First-principles data

| Formula | Space group | Case | Method | Remark | Result |
|---|---|---|---|---|---|
| AuCN | P6mm, No. 183 | - | r2SCAN+rVV10 and r2SCAN | - | stiffness coefficient c11 35.3 GPa; stiffness coefficient c12 14.7 GPa; stiffness coefficient c13 15.3 GPa; stiffness coefficient c33 773 GPa; stiffness coefficient c44 1.9 GPa |
| Y3Mg9Pd2 | Immm, No. 71 | - | r²SCAN | - | real dielectric function ε1(633 nm) -9.8; optical dielectric constant (imaginary part, 633 nm) 11 |
| Ta3MoO8 | I4/mmm | - | GGA-PBEsol | - | V/N 10 Å³/atom |
| CsTh2(PO4)3 | C2/c, No. 15 | free carriers (electrons) | HSE06 + SOC | The electrons are so heavy that they may hop rather than move in bands, which the calculation assumes | max. power factor/τ (T = 300 K) 2.3 ×10¹⁰ W/(m K² s); max. power factor/τ (T = 600 K) 2.1 ×10¹⁰ W/(m K² s); max. power factor/τ (T = 900 K) 1.9 ×10¹⁰ W/(m K² s) |
| Bi2Cu5B4O14 | P-1, No. 2 | - | r2SCAN and HSE06 | - | ion-clamped dielectric constant 3.74; lattice contribution to the permittivity ε_latt 6.22; index of refraction 1.93; optical anisotropy Δn 0.176; normal-incidence reflectivity from ε∞ 0.101; electronic contribution to the polarizability 34.0 Å³ per formula unit |
| InSnF3 | Cm, No. 8 | - | r2SCAN and r2SCAN+rVV10 | signs depend on the cell's orientation | electronic contribution to the Pockels coefficient r42 1.61 pm/V; electronic contribution to the Pockels coefficient r62 -2.21 pm/V; electronic contribution to the Pockels coefficient r11 0.16 pm/V; electronic contribution to the Pockels coefficient r23 1.56 pm/V; electronic contribution to the Pockels coefficient r13 0.37 pm/V; electronic contribution to the Pockels coefficient r31 -1.18 pm/V |
| Ca2Ag2Ga | C2/m, No. 12 | - | r²SCAN | - | imaginary dielectric function ε2 (interband only) at 0.5 eV 93; imaginary dielectric function ε2 (interband only) at 0.75 eV 52; imaginary dielectric function ε2 (interband only) at 1 eV 33; imaginary dielectric function ε2 (interband only) at 1.25 eV 21; imaginary dielectric function ε2 (interband only) at 1.5 eV 17; imaginary dielectric function ε2 (interband only) at 2 eV 13 |
| MnZn2 | I4/mmm, No. 139 | - | r²SCAN | - | imaginary dielectric function ε2 (interband only) at 3 eV 11; imaginary dielectric function ε2 (interband only) at 5 eV 8.9 |